Crystal & Symmetry & Method & Result \\
\hline
Pd2AgZn & Fm-3m & r2SCAN+rVV10 & volume of the conventional unit cell (16 atoms) 238.7 Å³ \\
LaCoSi3 & I4mm & PET-OMat-S (machine-learned potential) & unit cell volume 168.7 Å³; number of atoms in the cell 10 \\
MgCdSn2P4 & I-4 & r²SCAN & unit cell volume 404.0 Å³; number of atoms in the cell 16; volume per atom 25.25 Å³ \\
C6N6O3 & P21, no. 4 & r2SCAN+D3(BJ) & unit cell volume (Z = 2) 386.5 Å³; volume per atom 12.88 Å³ \\
O & P42/mnm, no. 136 & rev-vdW-DF2 & cell volume (4 atoms) 70.96 Å³ \\
HfPV2 & Cmcm, no. 63 & PBEsol & cell volume V 232.5 Å³; number of atoms in the cell 16 \\
Al2CoY & Cmcm, no. 63 & PBEsol & unit cell volume 275.2 Å³; number of atoms in the cell 16; volume per atom 17.20 Å³ \\
Li2NaO9Ta3 & P-3m1, no. 164 & HSE06 & unit cell volume 183.3 Å³; number of formula units Z 1; volume per atom 12.22 Å³ \\
TaVSe5 & Cmmm & PBE & unit cell volume (Z = 4) 1062 Å³ \\
AuBaIn & Pnma, no. 62 & PBE & unit cell volume (12 atoms) 354.8 Å³ \\
CaCrO4Rb & P21/m, no. 11 & r2SCAN+U & volume of the conventional unit cell 238.6 Å³; number of formula units Z 2 \\
Pb4Se4SnTe & R3m, no. 160 & rev-vdW-DF2 & unit-cell volume (hexagonal axes, Z = 3) 897.6 Å³ \\
AlFe4GaTa2 & P4/mmm, no. 123 & PBEsol & unit cell volume 99.76 Å³; number of formula units Z 1 \\
FeNa2O7P2 & P-421m, no. 113 & PBE+U & cell volume (24 atoms) 328.3 Å³ \\
LaPdZn2Si & Imm2 & HSEsol & conventional cell volume 184.7 Å³; number of atoms in the cell 10 \\
AgCuTi4 & P4/mmm, no. 123 & r2SCAN+SOC & volume of the conventional unit cell (6 atoms) 96.80 Å³ \\
Hg2STe & R3m, no. 160 & PBE & conventional cell volume (hexagonal axes) 385.6 Å³; number of formula units Z 3 \\
BiNbO6Pb2 & Pmm2, no. 25 & MACE-MPA-0 (machine-learned potential) & conventional cell volume 179.8 Å³; number of formula units Z 1; volume per atom 17.98 Å³ \\
In2S3 & Cm & r²SCAN & unit cell volume (20 atoms) 582.7 Å³ \\
Al5LiSb4Te2 & C2, no. 5 & r2SCAN+rVV10 & unit cell volume 1401 Å³; number of formula units Z 4 \\
S6TaTe2W3 & Imm2, no. 44 & rVV10 & unit-cell volume (24 atoms) 504.0 Å³; volume per atom 21.00 Å³ \\
COTi2 & R-3m, no. 166 & MACE-MPA-0 (machine-learned potential) & unit cell volume (hexagonal axes) 121.4 Å³; number of formula units Z 3 \\
marcasite-type FeSe2 & Pnnm, no. 58 & PBE & unit-cell volume 101.6 Å³; number of formula units Z 2 \\
InLaS2 & R-3m, no. 166 & r²SCAN & conventional cell volume (hexagonal axes) 330.7 Å³; number of atoms in the cell 12 \\
CsKSe3 & Cm, no. 8 & PBEsol & unit cell volume 655.6 Å³; number of formula units Z 4; volume per atom 32.78 Å³ \\
Cd3S3Sn2Te2 & R3m, no. 160 & PBEsol & cell volume (hexagonal axes, 30 atoms) 722.5 Å³; volume per atom 24.08 Å³ \\
Al2LaMg9 & I41/amd, no. 141 & r²SCAN & cell volume (Z = 4) 1108 Å³ \\
Ag12Cd5EuSe12SiSn5Te12 & C2, no. 5 & r2SCAN+rVV10 & unit-cell volume 2868 Å³; number of atoms in the cell 96; volume per atom 29.88 Å³ \\
GaPd3 & P63/mmc, no. 194 & optB86b-vdW & unit cell volume 117.7 Å³; number of atoms in the cell 8 \\
BrCs2N3 & P4/mbm, no. 127 & HSE06 & conventional cell volume (Z = 2) 344.3 Å³ \\
rutile TiO2 & P42/mnm & PBEsol & volume of the conventional unit cell 61.96 Å³; number of formula units Z 2 \\
Ba2IrO6Pt & Fm-3m, no. 225 & BLYP & unit cell volume 587.6 Å³; number of formula units Z 4; volume per atom 14.69 Å³ \\